Calculated properties

r2SCAN+rVV10 predicts that C3H7NS in P212121, #19 has an energy above hull of 141 meV/atom, a cohesive energy of 4.06 eV/atom and a density of 1.29 g/cm³. r2SCAN meta-GGA predicts that Cu15Nb2V3S20 in P-42m, #111 has an energy above hull of 1 meV/atom, a cohesive energy of 4.33 eV/atom and a density of 4.03 g/cm³. r2SCAN+U+rVV10 gives KBaFe2Br8 in P1 an energy above hull of 75 meV/atom and a density of 3.88 g/cm³. r2SCAN+rVV10 gives BaSb2S4 in Cc, #9 an energy above hull of 88 meV/atom, a cohesive energy of 3.80 eV/atom, a density of 4.38 g/cm³ and a formation energy with spin-orbit coupling of -0.921 eV/atom. r2SCAN+U predicts that ZnNiPuO6 in C2/c has an energy above hull of 126 meV/atom, a density of 7.63 g/cm³ and a formation energy with spin-orbit coupling of -1.837 eV/atom. r2SCAN meta-GGA gives CaSc2SiN4 in Cmcm an energy above hull of 96 meV/atom, a cohesive energy of 5.96 eV/atom and a density of 3.76 g/cm³. r2SCAN+U predicts that Fe3O2F4 in Cmmm has an energy above hull of 58 meV/atom and a density of 4.52 g/cm³. r2SCAN+rVV10 gives CsRb2TlBi2 in Ibam, #72 an energy above hull of 47 meV/atom, a cohesive energy of 2.04 eV/atom, a density of 5.37 g/cm³ and a formation energy with spin-orbit coupling of -0.421 eV/atom.